Hf2TiC3 (P-3m1) | vdW-DF2 | V/N 12.5 A^3/atom
NaLi₅B₂N₄ (P1̄, no. 2) | r2SCAN, for its lowest face | surface energy γ 0.55 J/m2 | ionization potential of the surface 3.43 eV
cubic perovskite KCaH₃ | HSE06 hybrid DFT | theoretical energy gap 4.48 eV
MnCoGa₂ (I4/mmm, no. 139) | r2SCAN meta-GGA | ΔHf -0.13 eV per atom